Crystal	Space group	Functional	Remark	Result
KSnSb	P63mc, hexagonal	HSE06 + SOC	-	intrinsic thermopower at 600 K -137 μV/K; intrinsic thermopower at 900 K -136 μV/K
hexagonal Li3P	P63/mmc	HSE06 + SOC	-	intrinsic thermopower at 900 K -380 μV/K
Zr3Pd4Bi2Sb2	I-42m, tetragonal	HSE06 + SOC	-	intrinsic thermopower at 600 K -101 μV/K; intrinsic thermopower at 900 K -103 μV/K
stannite Cu2HgSnSe4	-	r2SCAN + SOC	The undoped crystal's own electrons and holes change the coefficient by 10 μV/K or more up to 10¹⁹ per cm³ at 300 K, up to 10²⁰ at 600 K and up to 10²⁰ at 900 K, and the second set's often at heavier doping and lower temperature too. Those values, of which some even have their sign reversed, hang on the gap, and on giving electrons and holes the same relaxation time. r2SCAN can close a real gap	intrinsic thermopower at 300 K -60 μV/K; intrinsic thermopower at 600 K -75 μV/K; intrinsic thermopower at 900 K -73 μV/K